Computed values

compound	symmetry	theory	result
cubic BaGeAs2O6	Pa-3	r²SCAN	unit-cell volume 567.6 Å³; number of formula units Z 4
tetragonal RuRh2	I4/mmm	r²SCAN	unit cell volume (Z = 2) 81.90 Å³; volume per atom 13.65 Å³
orthorhombic terbium manganite	Pnma	vdW-DF2	cell volume V 245.4 Å³; number of formula units Z 4
cubic Ba2NiSbO6	Fm-3m	TPSS	conventional cell volume 521.5 Å³; number of atoms in the cell 40
orthorhombic HfGeSi2O8	Immm	r²SCAN	unit cell volume 224.6 Å³; number of atoms in the cell 24
δ-cesium lead triiodide	Pnma	optB88-vdW	cell volume (20 atoms) 900.0 Å³
hexagonal LiCuAl	P-62m	GGA-PBE	unit cell volume 126.4 Å³; number of formula units Z 3
tetragonal Al2BiSb	I-42d	r²SCAN	unit cell volume 492.8 Å³; number of formula units Z 4